Computed values

| crystal | symmetry | system | method | remark | result |
|---|---|---|---|---|---|
| Re(0001) on LiF(001) (rock salt structure) | - | - | r²SCAN+rVV10 | this method failed a lab check: a work of adhesion's change between two substrates | work of separation 0.42 J m-2; W$_{ad}$ (capped at 2γ_metal) 0.42 J m-2; θ$_c$ 150 degrees |
| ordered Ta$_{0.2}$Nb$_{0.8}$Ir | #123 | - | r²SCAN | - | quadrupole asymmetry parameter for tantalum 0.00 |
| GaSb/Mg$_{0.625}$Hg$_{0.375}$Se interface, coherently strained to (110)-oriented GaSb | - | - | HSE06+SOC | - | VBO (GaSb relative to Mg0.625Hg0.375Se) 1.55 eV; calculated E$_g$(GaSb) 0.593 eV; calculated E$_g$(Mg0.625Hg0.375Se) 1.61 eV |
| K$_2$SrNpF$_8$ | #47 | - | r²SCAN+U | - | calculated smallest direct band-gap energy E$_g$,dir 2.45 eV; calculated electronic band gap E$_g$ with SOC included 2.40 eV |
| SrPdGa | P21/c | - | r²SCAN | - | ħω_p 2.17 eV; v$_F$,rms 3.43 ×10⁵ m/s; ρλ 39.5 ×10⁻¹⁶ Ω m²; lowest free-carrier plasma energy 1.97 eV; maximum plasma frequency 2.35 eV; resistivity–mean free path product along the best axis 37.9 ×10⁻¹⁶ Ω m² |
| NaLi$_2$Np$_3$S$_6$ | #12 | - | r²SCAN | - | magnitude of the Np spin magnetic moment with spin-orbit coupling 3.48 μ_B; total spin moment M$_{spin}$ with spin–orbit coupling (SOC) 11.62 μB per formula unit |
| η-Zr$_4$Pd$_2$O | - | - | r²SCAN | - | distance to the convex hull 3 meV per atom; energy of cohesion 6.07 eV atom⁻¹; crystallographic density D$_x$ 8.07 g/cm^3 |
| Y$_4$Si$_2$O$_7$S$_3$ | #141 | Mg-on-Y substitution, Wyck. 16h, x/a = 0, y/b = 0.01, z/c = 0.34, allowed chemical potentials that minimize the defect's E$_f$ | r²SCAN with HSE06 band edges | further charges may be stable | formation energy ΔE$_f$ with the Fermi level at the center of the bandgap 0.38 eV |